Task: estimate the r²SCAN result for Nb21S8 (I4/m).
Answer: bulk modulus 192 GPa

Task: estimate the PBEsol result for Bi2O2S (Pnnm) (+1.5% biaxial strain in the (100) plane).
Answer: V/N 17.7 A^3/atom

Task: estimate the MACE-MPA-0 (machine-learned potential) result for BaSr2Te3 (C2/c).
Answer: θD^el 200.2 K

Q: What does r2SCAN shifted to the HSE06 gap give for Ag2Cr3TaS8 (P2/m)?
A: The calculated blueshift of the absorption onset from the bandgap is 0.06 eV, the absorption threshold for vertical transitions at α = 10 μm⁻¹ is 1.90 eV, the absorption coefficient at 589 nm from direct transitions is 27 per μm and the ideal PCE at 0.5 μm absorber thickness (direct transitions only) is 31.4 %.

Task: estimate the r2SCAN+rVV10 result for AgCdInS3 (Cm).
Answer: largest eigenvalue of κ_lat (r2SCAN, phonon BTE, T = 300 K) 1.50 W/mK

Task: estimate the r2SCAN, with independent particles result for Sc6Os6Ge3SiB2 (P-6).
Answer: k (film, λ = 365 nm) 2.72 and film RI at 365 nm 3.80

Task: estimate the r²SCAN result for the (011) surface of YRhIr (Imma) (ending in half a plane of Rh over Y).
Answer: E_surf 1.98 J m-2

Q: What does r²SCAN give for Y2ZrIn (P4/mmm)?
A: The ħω_p (intraband, unscreened) is 3.05 eV, the minimum unscreened ħω_p over polarizations is 2.16 eV, the lowest plasmon frequency is 13.15 eV, the solar energy absorption of an opaque layer is 45 %, the visible light transmittance of a 10 nm film is 25 % and the hyperbolic window width is 0.00 eV.

Q: What does r2SCAN+U give for RbNiRhF6 (P312)?
A: The electron band mass is 19.00 m₀.

Q: What does r²SCAN give for Mn4Pd5Cu (Pmmm)?
A: The ΔHf is -0.48 eV/atom.

Task: estimate the PET-OMAD-S (machine-learned potential) result for WSi (P4/nmm) (+1% uniaxial strain parallel to [100]).
Answer: lowest zone-centre optic mode frequency (negative when imaginary) 161.4 cm⁻¹

Task: estimate the r²SCAN result for Ca48HfGe7O64 (Fm-3m).
Answer: V/N 13.9 A^3/atom

Q: What does r2SCAN+rVV10 give for P63/mmc Cr2AlC(0001) on Cm ScAl3N4(010) [wurtzite (11-20)]?
A: The minimum atom–atom distance between film and substrate is 1.88 angstrom and the dipole potential step across the interface is 1.08 eV.

Q: What does r2SCAN+U+rVV10 give for CoIF2 (C2/m)?
A: The ΔHf is -1.59 eV/atom.

Task: estimate the HSE06 result for ordered Ga0.5Al0.5Te0.5S0.5 (P3m1).
Answer: calculated electronic band gap of a single layer 1.78 eV

Task: estimate the r2SCAN + SOC result for C2H3ClOS (Pnma).
Answer: valence-band spin splitting 0.00 meV, coefficient α of the SOC-induced valence-band spin splitting 0.00 eV Å, conduction band spin-splitting energy 0.00 meV and spin-splitting coefficient αCB 0.00 eV Å

Q: What does r²SCAN give for Ca3Pd2In9 (Immm)?
A: The ΔHf is -0.53 eV/atom.

Task: estimate the r2SCAN+rVV10 result for AgW6Te6 (C2/m).
Answer: calculated band gap in the presence of spin-orbit coupling 0.00 eV

Q: What does r²SCAN give for BaLaAl (Cmcm)?
A: The nearest-neighbour spacing d(Al–Al) is 2.70 angstrom, the closest La–Al contact distance is 3.31 angstrom and the closest Ba–Al contact distance is 3.58 angstrom.

Q: What does r²SCAN give for Hg6S5Te (C2)?
A: The calculated density is 7.521 g/cm3, the mean NN distance is 2.583 angstrom, the a is 13.49 angstrom, the lattice parameter b is 6.042 angstrom, the c is 8.518 angstrom and the angle β between the conventional lattice vectors a and c is 108.4 degrees.

Task: estimate the PBEsol result for Y3Ga3In2N8 (P2/m).
Answer: electron band mass 0.19 m₀

Q: What does r²SCAN give for EuPt2Si2 (P4/nmm)?
A: The abs(m_spin) on Eu (SOC) is 6.66 μB.

Q: What does r²SCAN give for ordered Sn0.5Ge0.5S0.5Te0.5 (R3m)?
A: The ΔHf is -0.20 eV/atom.

Q: What does r²SCAN give for Y2HfO5 (Pnma)?
A: The constant-volume specific heat capacity at 298 K is 0.361 J g⁻¹ K⁻¹.

Task: estimate the HSE06 result for ordered Mg0.2Zn0.8Se (P3m1).
Answer: calculated minimum direct energy gap 2.52 eV, calculated band gap in the presence of spin-orbit coupling 2.37 eV and calculated smallest direct gap including spin–orbit coupling (SOC) 2.37 eV

Task: estimate the r²SCAN result for CuAl2Se3S (P1).
Answer: single-crystal elastic constant C45 -1.1 GPa, single-crystal elastic constant C46 -0.9 GPa and single-crystal elastic constant C56 -1.0 GPa

Q: What does r2SCAN + SOC give for hole carriers in LiBaB3S6 (Cc)?
A: The S (300 K, doping 1e+18 cm⁻³) is 662 μV K⁻¹, the S (300 K, doping 1e+19 cm⁻³) is 464 μV K⁻¹, the S (300 K, doping 1e+20 cm⁻³) is 269 μV K⁻¹ and the S (300 K, doping 1e+21 cm⁻³) is 90 μV K⁻¹.

Q: What does r2SCAN+U give for epsilon-FeO(OH) (Pmn21) (at 300 K)?
A: The phonon frequency at 50% of cumulative κ_lat (grain size 100 nm) is 135 cm⁻¹ and the phonon frequency at 90% of cumulative κ_lat (grain size 100 nm) is 288 cm⁻¹.

Task: estimate the r²SCAN result for Fr4TcO5 (I4).
Answer: absolute difference between majority- and minority-spin VBM energies 1.50 eV and spin splitting between the conduction band edges 0.26 eV

Q: What does r²SCAN give for Ti3Co2 (P4/mmm)?
A: The net magnetization is 0.32 Bohr magnetons per atom.

Q: What does r2SCAN+U+rVV10 give for CsYMnCl6 (P312)?
A: The net magnetization is 0.56 Bohr magnetons per atom.

Task: estimate the PBEsol result for ordered SnSe0.5S1.5 (R-3m) ((0001) in-plane biaxial strain of -1.2%).
Answer: calculated VBM–CBM gap 0.64 eV